compound, space group, method, decomposition energy per H2 released [eV per molecule], mass loss as H2 in the first decomposition step [%]
LiMnH3, Pmmn, DFT-r2SCAN, 0.17, 1.81